Ba3SiS5 [#140], at 300 K by r2SCAN+rVV10 → cubic forces at classical thermal displacements percent of harmonic 19, four phonon percent of heat carrying phonons scattering 16, tunnelling percent of conductivity 21
VSbP2O8 [#11], at 600 K by r2SCAN+U → cubic forces at classical thermal displacements percent of harmonic 19, four phonon percent of heat carrying phonons scattering 23, tunnelling percent of conductivity 26
Ba3Se2S [Immm], at 300 K by r2SCAN+rVV10 → cubic forces at classical thermal displacements percent of harmonic 19, four phonon percent of heat carrying phonons scattering 9, tunnelling percent of conductivity 2
La2CaB10O19 [#5], at 300 K by r²SCAN → cubic forces at classical thermal displacements percent of harmonic 11, four phonon percent of heat carrying phonons scattering 8, tunnelling percent of conductivity 8
K2Ca3Si3O10 [C2/c], at 300 K by r²SCAN → cubic forces at classical thermal displacements percent of harmonic 15, four phonon percent of heat carrying phonons scattering 19, tunnelling percent of conductivity 43
MgSe2O7 [#2], at 300 K by r²SCAN → cubic forces at classical thermal displacements percent of harmonic 15
PdLa3O6 [#148], at 300 K by r²SCAN → cubic forces at classical thermal displacements percent of harmonic 15, four phonon percent of heat carrying phonons scattering 4, tunnelling percent of conductivity 8
CdK2P2O7 [#15], at 300 K by r²SCAN → cubic forces at classical thermal displacements percent of harmonic 15
R-Nb2O5 [C2/m], at 600 K by r²SCAN → cubic forces at classical thermal displacements percent of harmonic 20, four phonon percent of heat carrying phonons scattering 16, tunnelling percent of conductivity 13
Ba2B2O5 [#2], at 300 K by r²SCAN → cubic forces at classical thermal displacements percent of harmonic 14, four phonon percent of heat carrying phonons scattering 21, tunnelling percent of conductivity 22
Ga2Mg2SrN4 [#8], at 600 K by r²SCAN → cubic forces at classical thermal displacements percent of harmonic 22, four phonon percent of heat carrying phonons scattering 12, tunnelling percent of conductivity 8
CdNaSb [#62], at 300 K by r2SCAN+rVV10 → cubic forces at classical thermal displacements percent of harmonic 28, four phonon percent of heat carrying phonons scattering 11, tunnelling percent of conductivity 14